DFT results

formula & symmetry & system & method & remark & result \\
\hline
Zr6As2S & C2/m & - & DFT (r2SCAN) & - & bare plasma frequency ω_pl 2.55 eV; root-mean-square Fermi velocity 2.55 ×10⁵ m/s; product of resistivity and mean free path 21.4 ×10⁻¹⁶ Ω m²; smallest intraband plasma frequency 2.07 eV; largest principal value of ω_p 2.77 eV; ρ × λ (best axis) 17.9 ×10⁻¹⁶ Ω m² \\
RbCaBr3 & Pnma & - & hybrid DFT (HSE06) & - & ion-clamped dielectric constant 2.82; index of refraction (n) 1.68; birefringence 0.006; sub-bandgap reflectance 0.064; α_el 15.4 Å³ per formula unit \\
Li4FeH6 & R-3c & 57Fe Mössbauer spectrum & DFT (r2SCAN) & - & Fe isomer shift relative to α-Fe 0.07 mm/s; nuclear quadrupole splitting of Fe 0.20 mm/s; electric field gradient V_zz at Fe 1.19 ×10²¹ V/m²; Fe quadrupolar asymmetry parameter η_Q 0.00 \\
MgTl2Se4 & P-42m & - & HISS & - & calculated smallest direct gap 1.307 eV \\
YCuSe2 & C2/m, No. 12 & As replacing Se, site 4i at 0.38 0 0.71, in the growth that favours it most & r²SCAN with HSE06 band edges & - & formation energy E_f of the defect with charge 0 for a Fermi level at the top of the valence band 1.94 eV; formation energy E_f of the defect with charge -1 for a Fermi level at the top of the valence band 2.05 eV \\
GaAl2P3 & P3m1 & at 2 GPa & WC & - & atomic volume 20 A^3/atom \\
Y2Ga2Te & R-3m, No. 166 & - & PBEsol + SOC & - & plasma frequency along the a axis 2.6 eV; c-axis plasma frequency 2.9 eV \\
a-Hf0.31Ta0.26Sr0.23Si0.2O1.9 & - & - & r²SCAN with HSE06's shift & a learned potential made the glass & calculated Tauc optical gap 5.256 eV; refractive index at 633 nm 1.867 \\
TmCuO2 & R-3m, No. 166 & - & Boltzmann equation in the hybrid HSE06 & - & wave-like tunneling fraction of κ_L at 300 K from the Boltzmann transport equation with HSE06 0.00 %; ratio of largest to smallest principal lattice thermal conductivity at 300 K from the phonon Boltzmann equation at the HSE06 level 1.51; LTC in the most thermally resistive direction at 300 K from the phonon Boltzmann equation at the HSE06 level 22.54 W/(m·K); mean relative phonon linewidth at 300 K (BTE, HSE06) 1.30 %; direction-averaged lattice thermal conductivity κ_lat at 300 K from the HSE06 phonon BTE 26.34 W/(m·K); directionally averaged HSE06 κ_L at 300 K with 20 nm grains 5.13 W/(m·K) \\
ordered PbZr0.4Ti0.6O3 & Pmm2, No. 25 & - & DFT (r2SCAN) & - & powder d_eff 13.2 pm/V; maximum SHG coefficient d for parallel pump and harmonic polarizations 16.2 pm/V; Miller's delta 0.119 pm/V \\
CsZnTlH4 & I4mm & - & DFT-PBEsol & without LO-TO splitting & highest phonon wavenumber at q = 0 (without LO–TO splitting) 1437 cm⁻¹ \\
CuNiGeS4 & Imma, No. 74 & - & hybrid DFT (HSE06) & - & calculated spin-resolved band gap (one channel) 0.99 eV \\